First-principles data

RhPd (space group P3m1) by DFT-r2SCAN -> interband imaginary permittivity ε″ at 3 eV 13, interband imaginary permittivity ε″ at 5 eV 4.2
Ca2RuRh3Si4 (space group P-4m2) by DFT-r2SCAN -> real permittivity ε′ at 633 nm 1.2, imaginary part of the dielectric constant at a wavelength of 633 nm 16
tetragonal Mo2N, dilute Hf substitutional on Mo (Hf_{Mo}) by DFT-r2SCAN -> solution energy referenced to the solute chemical potential at saturation 1.01 eV, change in volume on solute incorporation 3.8 Å³ per solute atom
Sr3Ag7Ga2 (space group R-3m) by DFT-r2SCAN -> unscreened Drude plasma energy 3.59 eV, lowest bulk plasmon energy 8.89 eV, localized surface plasmon resonance quality factor −ε1/ε2 at 633 nm 1.4, solar absorptance αs (opaque) 25 %, visible light transmittance of a 10 nm film 37 %, hyperbolic bandwidth 0.00 eV